Computed values

orthorhombic Ag<sub>14</sub>AuBi [Amm2] was studied in r2SCAN, where its energy above the ground-state hull equals 45 meV per atom, its cohesion energy equals 2.84 eV per atom, its electronic DOS g(E<sub>F</sub>) equals 0.28 per eV per atom, its bare electronic specific heat coefficient γ equals 10.7 mJ/(mol K²), its volumetric mass density equals 10.98 g/cc and its heat of formation with spin-orbit effects included equals 0.036 eV per atom.
Within r2SCAN+U, tetragonal Rb<sub>2</sub>Na<sub>4</sub>Co<sub>2</sub>O<sub>5</sub> [P4<sub>2</sub>/mnm] is found to have a phonon entropy S<sub>ph</sub>(50 K) of 52 J/(mol K), a phonon entropy S<sub>ph</sub>(100 K) of 140 J/(mol K), a phonon entropy S<sub>ph</sub>(200 K) of 291 J/(mol K), a phonon entropy S<sub>ph</sub>(298 K) of 399 J/(mol K), a phonon entropy S<sub>ph</sub>(600 K) of 610 J/(mol K) and a phonon entropy S<sub>ph</sub>(1000 K) of 771 J/(mol K).
CaRuO3 [Pnma] was studied in r2SCAN, where its phonon entropy S<sub>ph</sub>(50 K) equals 3.5 J/(mol K), its phonon entropy S<sub>ph</sub>(100 K) equals 18.5 J/(mol K), its phonon entropy S<sub>ph</sub>(200 K) equals 59.5 J/(mol K), its phonon entropy S<sub>ph</sub>(298 K) equals 95.5 J/(mol K), its phonon entropy S<sub>ph</sub>(600 K) equals 172.5 J/(mol K) and its phonon entropy S<sub>ph</sub>(1000 K) equals 234.0 J/(mol K).
Within r2SCAN, cubic Mn<sub>2</sub>RhSn is found to have an energy above the ground-state hull of 32 meV per atom, a cohesion energy of 4.11 eV per atom, an electronic DOS g(E<sub>F</sub>) of 0.39 per eV per atom, a bare electronic specific heat coefficient γ of 3.72 mJ/(mol K²), a volumetric mass density of 8.73 g/cc and a heat of formation with spin-orbit effects included of -0.313 eV per atom.
The (100) surface of tetragonal Zr<sub>2</sub>Co<sub>2</sub>Al [P4/mbm] (3.4 Å slab) was studied in PBEsol+DMFT, where its linear specific heat coefficient γ equals 5.225 mJ/(mol K²).
tetragonal VCr<sub>3</sub>Ir<sub>4</sub> [I4/mmm] was studied in r2SCAN, where its energy above the ground-state hull equals 15 meV per atom, its cohesion energy equals 5.78 eV per atom, its electronic DOS g(E<sub>F</sub>) equals 0.78 per eV per atom, its bare electronic specific heat coefficient γ equals 14.64 mJ/(mol K²), its volumetric mass density equals 14.8 g/cc and its heat of formation with spin-orbit effects included equals -0.325 eV per atom.
hexagonal Ti<sub>4</sub>InSnN<sub>2</sub> [P-6m2] was studied in r2SCAN, where its energy above the ground-state hull equals 9 meV per atom, its cohesion energy equals 5.43 eV per atom, its electronic DOS g(E<sub>F</sub>) equals 0.58 per eV per atom, its bare electronic specific heat coefficient γ equals 10.88 mJ/(mol K²), its volumetric mass density equals 6.58 g/cc and its heat of formation with spin-orbit effects included equals -1.183 eV per atom.
orthorhombic Sc<sub>3</sub>Y<sub>2</sub>N<sub>5</sub> [Immm] was studied in PET-OMAD-S (machine-learned potential), where its lowest optical phonon frequency at Γ (imaginary shown as negative) equals 135.8 cm-1, its directionally averaged linear coefficient of thermal expansion (CTE) at 300 K equals 9.217 ×10⁻⁶ K⁻¹, its overall Grueneisen parameter (T = 300 K) equals 1.888, its C<sub>P</sub>(T = 300 K) equals 201.5 J/(mol K) and its absolute entropy at 298.15 K equals 184.6 J/(mol K).
tetragonal BaLaRu<sub>2</sub>Ge<sub>2</sub> [P4mm] was studied in r2SCAN, where its energy above the ground-state hull equals 40 meV per atom, its cohesion energy equals 5.00 eV per atom, its electronic DOS g(E<sub>F</sub>) equals 0.61 per eV per atom, its bare electronic specific heat coefficient γ equals 8.64 mJ/(mol K²) and its volumetric mass density equals 6.95 g/cc.
Pd2Ni [I4/mmm] (+2% uniaxial strain along [001]) was studied in PBEsol+DMFT, where its linear specific heat coefficient γ equals 33.33 mJ/(mol K²).
tetragonal Co<sub>2</sub>Pt<sub>3</sub>Ni<sub>2</sub> [I4mm] was studied in PBEsol+DMFT, where its linear specific heat coefficient γ equals 127.68 mJ/(mol K²).
Within r2SCAN, orthorhombic Bi<sub>2</sub>MnPtO<sub>8</sub> [Cmmm] is found to have an energy above the ground-state hull of 176 meV per atom, a cohesion energy of 4.11 eV per atom, an electronic DOS g(E<sub>F</sub>) of 0.22 per eV per atom, a bare electronic specific heat coefficient γ of 6.2 mJ/(mol K²), a volumetric mass density of 8.84 g/cc and a heat of formation with spin-orbit effects included of -1.016 eV per atom.
orthorhombic Sc<sub>6</sub>CoRu<sub>5</sub> [Immm] was studied in r2SCAN, where its energy above the ground-state hull equals 6 meV per atom, its cohesion energy equals 5.55 eV per atom, its electronic DOS g(E<sub>F</sub>) equals 0.64 per eV per atom, its bare electronic specific heat coefficient γ equals 18.2 mJ/(mol K²) and its volumetric mass density equals 7.12 g/cc.
La11Mg9Co4 [Cmmm] was studied in r2SCAN, where its energy above the ground-state hull equals 59 meV per atom, its cohesion energy equals 3.28 eV per atom, its electronic DOS g(E<sub>F</sub>) equals 0.71 per eV per atom, its bare electronic specific heat coefficient γ equals 40.3 mJ/(mol K²) and its volumetric mass density equals 4.83 g/cc.
roquesite (CuInS<sub>2</sub>) was studied in PBEsol, where its directionally averaged linear coefficient of thermal expansion (CTE) at 300 K equals 6.704 ×10⁻⁶ K⁻¹, its overall Grueneisen parameter (T = 300 K) equals 0.832, its C<sub>P</sub>(T = 300 K) equals 91.88 J/(mol K) and its absolute entropy at 298.15 K equals 132.48 J/(mol K).
tetragonal Pd<sub>5</sub>CuAg<sub>2</sub> [I4/mmm] was studied in r2SCAN, where its energy above the ground-state hull equals 79 meV per atom, its cohesion energy equals 3.76 eV per atom, its electronic DOS g(E<sub>F</sub>) equals 0.74 per eV per atom, its bare electronic specific heat coefficient γ equals 14.08 mJ/(mol K²) and its volumetric mass density equals 11.07 g/cc.
Within PBEsol+DMFT, MoSi2-type Ti<sub>2</sub>Pd is found to have a linear specific heat coefficient γ of 4.866 mJ/(mol K²).
tetragonal AgZn<sub>2</sub>InS<sub>4</sub> [I-42m] was studied in r2SCAN, where its phonon entropy S<sub>ph</sub>(50 K) equals 40.0 J/(mol K), its phonon entropy S<sub>ph</sub>(100 K) equals 99.2 J/(mol K), its phonon entropy S<sub>ph</sub>(200 K) equals 196.8 J/(mol K), its phonon entropy S<sub>ph</sub>(298 K) equals 266.4 J/(mol K), its phonon entropy S<sub>ph</sub>(600 K) equals 400.0 J/(mol K) and its phonon entropy S<sub>ph</sub>(1000 K) equals 500.0 J/(mol K).
Within r2SCAN, TbNi2Ge2 [I4/mmm] is found to have an energy above the ground-state hull of 0.0 meV per atom, an electronic DOS g(E<sub>F</sub>) of 0.61 per eV per atom, a bare electronic specific heat coefficient γ of 7.25 mJ/(mol K²) and a volumetric mass density of 8.80 g/cc.
Within PBEsol+DMFT, the (0001) surface of rhombohedral Ru<sub>4</sub>Co [R-3m] (10.6 Å slab) is found to have a linear specific heat coefficient γ of 25.270 mJ/(mol K²).
hexagonal TiIn<sub>3</sub>C<sub>3</sub> [P6<sub>3</sub>/mmc] was studied in PBEsol+DMFT, where its linear specific heat coefficient γ equals 11.368 mJ/(mol K²).
Within r2SCAN+rVV10, monoclinic ordered Ba<sub>0.2</sub>Ca<sub>0.8</sub>Se [C2/m] is found to have a phonon entropy S<sub>ph</sub>(50 K) of 7.8 J/(mol K), a phonon entropy S<sub>ph</sub>(100 K) of 26.4 J/(mol K), a phonon entropy S<sub>ph</sub>(200 K) of 55.0 J/(mol K), a phonon entropy S<sub>ph</sub>(298 K) of 73.8 J/(mol K), a phonon entropy S<sub>ph</sub>(600 K) of 107.8 J/(mol K) and a phonon entropy S<sub>ph</sub>(1000 K) of 133.2 J/(mol K).
Within r2SCAN, monoclinic V<sub>2</sub>FeRuSb<sub>2</sub> [Pm] is found to have an energy above the ground-state hull of 57 meV per atom, a cohesion energy of 4.44 eV per atom, an electronic DOS g(E<sub>F</sub>) of 0.07 per eV per atom, a bare electronic specific heat coefficient γ of 1.02 mJ/(mol K²), a volumetric mass density of 8.03 g/cc and a heat of formation with spin-orbit effects included of -0.203 eV per atom.
monoclinic La<sub>4</sub>N<sub>2</sub>S<sub>3</sub> [C2/m] was studied in r2SCAN+rVV10, where its phonon entropy S<sub>ph</sub>(50 K) equals 27.0 J/(mol K), its phonon entropy S<sub>ph</sub>(100 K) equals 89.1 J/(mol K), its phonon entropy S<sub>ph</sub>(200 K) equals 196.2 J/(mol K), its phonon entropy S<sub>ph</sub>(298 K) equals 272.7 J/(mol K), its phonon entropy S<sub>ph</sub>(600 K) equals 420.3 J/(mol K) and its phonon entropy S<sub>ph</sub>(1000 K) equals 532.8 J/(mol K).